* Ti3MoC4 in #139: PBEsol ΔE_f -0.76 eV per atom
* SnPbHg6Se6Te2 in #6: r²SCAN (remark: doubtful: it includes the strain energy of another functional's geometry) ΔE_f -0.18 eV per atom